Calculated properties

According to r2SCAN, Nb4SnC2N (space group P-6m2) has a states at Fermi level with spin-orbit coupling of 0.38 per eV per atom. According to r²SCAN+rVV10, tetragonal LuNi$_2$Ge$_2$ (space group I4/mmm) has a bulk modulus of 139 GPa.